{"compound": "MoO3", "space_group": "#161", "method": "r²SCAN+U", "E_f [eV/atom]": -1.89, "experiment": "MoO3 (molybdite, Pnma): formation enthalpy = -745.2 kJ/mol (298 K)"}
{"compound": "YInSe2", "space_group": "R-3m", "method": "PET-OMat-S (machine-learned potential)", "E_f [eV/atom]": -1.33}
{"compound": "Au2YO4", "space_group": "#15", "method": "r²SCAN", "E_f [eV/atom]": -1.49}
{"compound": "Cu8Co", "space_group": "#139", "method": "LDA", "remark": "doubtful: it includes the strain energy of another functional's geometry", "E_f [eV/atom]": 0.11}